## Cs<sub>6</sub>SnCl<sub>8</sub> (R-3)
r2SCAN+rVV10 shifted to the HSE06 gap results
E<sub>onset</sub> (direct absorption, α = 1/μm): 4.73 eV
calculated absorption threshold measured from the band-gap energy: 0.00 eV
E<sub>onset</sub> (direct absorption, α = 10/μm): 4.79 eV
α at 589 nm (direct transitions only): 0.00 per μm
ideal PCE at 0.5 μm absorber thickness (direct transitions only): 0.0 %

## KHS2O7 (P21/c)
r2SCAN shifted to the HSE06 gap results
E<sub>onset</sub> (direct absorption, α = 1/μm): 8.57 eV
calculated absorption threshold measured from the band-gap energy: 1.00 eV
E<sub>onset</sub> (direct absorption, α = 10/μm): 9.15 eV
α at 589 nm (direct transitions only): 0.00 per μm
ideal PCE at 0.5 μm absorber thickness (direct transitions only): 0.0 %

## SnSbF5 (Cc)
r2SCAN shifted to the HSE06 gap results
E<sub>onset</sub> (direct absorption, α = 1/μm): 5.05 eV
calculated absorption threshold measured from the band-gap energy: 0.31 eV
E<sub>onset</sub> (direct absorption, α = 10/μm): 5.14 eV
α at 589 nm (direct transitions only): 0.00 per μm
ideal PCE at 0.5 μm absorber thickness (direct transitions only): 0.0 %

## C10H13ClN4O (Cc)
r2SCAN+rVV10 shifted to the HSE06 gap results
E<sub>onset</sub> (direct absorption, α = 1/μm): 4.06 eV
calculated absorption threshold measured from the band-gap energy: 0.04 eV
E<sub>onset</sub> (direct absorption, α = 10/μm): 4.07 eV
α at 589 nm (direct transitions only): 0.00 per μm
ideal PCE at 0.5 μm absorber thickness (direct transitions only): 0.0 %